r²SCAN run on LiAsO3 in C2/c finished: G = 33.4 GPa, Young's modulus of elasticity = 82.7 GPa, Poisson's coefficient ν = 0.24, mass density = 3.72 g/cm³, modulus of hydrostatic compression = 47.6 GPa, elastic anisotropy index Aᵁ = 1.0 [measured: density = 3.66 g/cm³ (single crystal, pycnometry)]
r²SCAN run on Al3ZnBa in I4mm, tetragonal finished: G = 38.9 GPa, Young's modulus of elasticity = 94.5 GPa, Poisson's coefficient ν = 0.21, mass density = 4.15 g/cm³, modulus of hydrostatic compression = 55.1 GPa, elastic anisotropy index Aᵁ = 0.72
r²SCAN run on Zn2RuLa2 in C2/m, monoclinic finished: G = 12.2 GPa, Young's modulus of elasticity = 34.2 GPa, Poisson's coefficient ν = 0.40, mass density = 6.97 g/cm³, modulus of hydrostatic compression = 55.1 GPa, elastic anisotropy index Aᵁ = 8.6
r²SCAN run on Cr3AlMn2S8 in R-3m, rhombohedral finished: G = 38 GPa, Young's modulus of elasticity = 101 GPa
r²SCAN run on Ca9Sn3O in P4/mmm finished: G = 37 GPa, Young's modulus of elasticity = 84 GPa
r2SCAN+rVV10 run on C26H29HgNO3 in P1, triclinic finished: G = 5.4 GPa, Young's modulus of elasticity = 14.0 GPa, Poisson's coefficient ν = 0.29, mass density = 1.88 g/cm³, modulus of hydrostatic compression = 10.6 GPa, elastic anisotropy index Aᵁ = 3.6
r2SCAN+rVV10 run on Y8GeSb3Te4 in R-3m, rhombohedral finished: G = 40.7 GPa, Young's modulus of elasticity = 101 GPa, Poisson's coefficient ν = 0.24, mass density = 5.97 g/cm³, modulus of hydrostatic compression = 66.2 GPa, elastic anisotropy index Aᵁ = 1.1
r²SCAN run on Ga8Co3Mn in P4/mmm, tetragonal finished: G = 64 GPa, Young's modulus of elasticity = 160 GPa
r²SCAN run on InNb2 in I4/mmm, tetragonal finished: G = 71.8 GPa, Young's modulus of elasticity = 184 GPa, Poisson's coefficient ν = 0.28, mass density = 8.59 g/cm³, modulus of hydrostatic compression = 141 GPa, elastic anisotropy index Aᵁ = 0.77
r²SCAN run on W2TaSi6 in C222, orthorhombic finished: G = 169 GPa, Young's modulus of elasticity = 404 GPa
r²SCAN run on ZrCoZn in Cmcm finished: G = 66 GPa, Young's modulus of elasticity = 170 GPa
r²SCAN run on K2SnB2O6 in R-3m, rhombohedral finished: G = 36.4 GPa, Young's modulus of elasticity = 95.6 GPa, Poisson's coefficient ν = 0.31, mass density = 3.80 g/cm³, modulus of hydrostatic compression = 66.8 GPa, elastic anisotropy index Aᵁ = 7.9